1. CaCd2As2 in P-3m1: GGA-PBEsol lowest optical phonon at the zone centre (negative if imaginary) 63.82 cm⁻¹, mean linear thermal expansion coefficient at 300 K 15.25 10⁻⁶/K, thermal expansion coefficient across the c axis at 300 K 12.71 10⁻⁶/K, thermal expansion coefficient along the c axis at 300 K 20.34 10⁻⁶/K, mean Grüneisen parameter at 300 K 1.494, heat capacity at constant pressure at 300 K 122.85 J/(mol K)
2. NaKSO₄ in P3: a learned potential, harmonic, on a structure that the potential relaxed and DFT didn't ratio of the lowest phonon gap's upper edge to its lower (1 if there is no gap) by a learned potential 1.62, zero-point energy by a learned potential 79.9 meV per atom, vibrational entropy at 298 K by a learned potential 160.3 J/(mol K)